First-principles data

We ran r2SCAN shifted to the HSE06 gap on cesium potassium copper fluoride (Cs3KCu2F9) [P-3m1] and found that its long-wavelength refractive index is 2.37, its optical permittivity ε_opt is 5.61, its RI at 589 nm is 1.69, its optical anisotropy Δn in the long-wavelength limit is 1.541, its double refraction for 589 nm light is 1.391 and its direct-transition absorption onset at α = 1 × 10⁴ cm⁻¹ is 0.92 eV.
We ran r2SCAN+rVV10 shifted to the HSE06 gap on Ba3GeSe4 [Pm] and found that its long-wavelength refractive index is 2.60, its optical permittivity ε_opt is 6.77, its RI at 589 nm is 2.92, its optical anisotropy Δn in the long-wavelength limit is 0.447, its double refraction for 589 nm light is 1.077 and its direct-transition absorption onset at α = 1 × 10⁴ cm⁻¹ is 1.59 eV.